Computed values

Within PET-OMat-S (machine-learned potential), WAu4 in R-3m is found to have a bulk elastic modulus of 156 GPa.
MgGa2SiN4 in No. 31 was studied in r2SCAN meta-GGA, where its bulk elastic modulus equals 193 GPa.
Within r2SCAN meta-GGA, ZrBe2C2 in No. 164 is found to have a bulk elastic modulus of 216 GPa.
W3Ru3Ir2 in No. 47 was studied in r2SCAN meta-GGA, where its bulk elastic modulus equals 346 GPa.
Within r2SCAN meta-GGA, Yb2Ge in No. 62 is found to have a bulk elastic modulus of 43 GPa.
Within r²SCAN+rVV10, Sr3Pd2Sb4 in No. 12 is found to have a bulk elastic modulus of 55 GPa.
TaNb2Bi in No. 129 was studied in r²SCAN+rVV10, where its bulk elastic modulus equals 81 GPa.
CdGa4Sb4Se in No. 160 was studied in r²SCAN+rVV10, where its bulk elastic modulus equals 55 GPa.
Within r2SCAN meta-GGA, LaPt3Ga2 in No. 191 is found to have a bulk elastic modulus of 160 GPa.
Within r2SCAN meta-GGA, Sc4Rh3Ag in No. 123 is found to have a bulk elastic modulus of 125 GPa.
Within r2SCAN meta-GGA, LaMg2GeSi in I4mm is found to have a bulk elastic modulus of 67 GPa.
Within SevenNet-l3i5 (machine-learned potential), LaTeO in Cmce is found to have a bulk elastic modulus of 69 GPa.
Within r2SCAN meta-GGA, Ta6Pd7 in No. 166 is found to have a bulk elastic modulus of 222 GPa.
Within r²SCAN+rVV10, GeSbSe2Br in No. 166 is found to have a bulk elastic modulus of 32 GPa.
SrPt3O4 in No. 223 was studied in r2SCAN meta-GGA, where its bulk elastic modulus equals 199 GPa.
C14H15ClO2 in No. 4 was studied in r²SCAN+rVV10, where its bulk elastic modulus equals 10 GPa.
Within r2SCAN meta-GGA, Rh6Zn5Ga in No. 65 is found to have a bulk elastic modulus of 199 GPa.
NbIr3 in No. 166 was studied in PET-OMAD-S (machine-learned potential), where its bulk elastic modulus equals 304 GPa.
FePd3Al4 in No. 123 was studied in r2SCAN meta-GGA, where its bulk elastic modulus equals 158 GPa.
Cr2MoO6 in No. 60 was studied in r2SCAN meta-GGA, where its bulk elastic modulus equals 186 GPa.
Cu2VGe in No. 123 was studied in r2SCAN meta-GGA, where its bulk elastic modulus equals 135 GPa.
Mg3PtGa3Ge2 in P-62m was studied in HSE06 hybrid DFT, where its bulk elastic modulus equals 81 GPa.
Within GGA-PBEsol, ordered In0.5Ga0.5BSb2 in No. 38 is found to have a bulk elastic modulus of 66 GPa.
Within r2SCAN meta-GGA, SrCa11(O2)6F12 in No. 1 is found to have a bulk elastic modulus of 92 GPa.
Sc4Mn3Al16 in P4/mmm was studied in r2SCAN meta-GGA, where its bulk elastic modulus equals 89 GPa.
Within r²SCAN+rVV10, C11H8BrNO3 in No. 2 is found to have a bulk elastic modulus of 14 GPa.
Within r2SCAN meta-GGA, TiV2Tc2Ru in No. 65 is found to have a bulk elastic modulus of 254 GPa.
GaB2P3 in No. 156 was studied in HISS, where its bulk elastic modulus equals 139 GPa.
Within r2SCAN meta-GGA, Ba2RhAu in No. 38 is found to have a bulk elastic modulus of 31 GPa.
C22H18CuLu2N2O18 in P-1 was studied in r²SCAN+rVV10, where its bulk elastic modulus equals 22 GPa.
EuAg4Sb2 in No. 166 was studied in r2SCAN meta-GGA, where its bulk elastic modulus equals 60 GPa.
Fe2MnSn in No. 107 was studied in r2SCAN meta-GGA, where its bulk elastic modulus equals 112 GPa.